Calculated properties

Crystal  Space group  Case  Method  Longest distance from Pd to its first shell of neighbours [Å]  Strain normal to the (001) plane [%]
CuPdRh<sub>6</sub>  C2/m, no. 12  biaxially strained by -0.75% in the (001) plane  r²SCAN  2.711  0.698